Computed values

Task: estimate the r²SCAN+rVV10 with HSE06 band edges result for a Cl-for-O substitution in AgVO$_3$·H$_2$O (Pnma, #62) (4c (0.2, 0.25, 0.23)) (remark: further charges may be stable).
Answer: (+/0) defect level above the top of the valence band 1.84 eV and (+/0) defect level below the bottom of the conduction band 1.49 eV

Task: estimate the DFT-HSE06 result for Ga on Si's site next to Se on Si's site in diamond cubic Si (Fd-3m).
Answer: (+/0) defect level above the top of the valence band 0.96 eV and (+/0) defect level below the bottom of the conduction band 0.19 eV

Q: What does DFT-HSE06 give for interstitial Cd in MgCd4Te5 (I-4m2) (remark: further charges may be stable)?
A: The (2+/+) defect level above the top of the valence band is 1.55 eV, the (2+/+) defect level below the bottom of the conduction band is 0.31 eV, the (+/0) defect level above the top of the valence band is 1.71 eV and the (+/0) defect level below the bottom of the conduction band is 0.15 eV.

Q: What does DFT-HSE06 give for F on O's site in Ge3O4 (P42/mbc) (site 8g at 0.33 0.83 0.25)?
A: The (+/−) defect level above the top of the valence band is 2.03 eV and the (+/−) defect level below the bottom of the conduction band is 1.15 eV.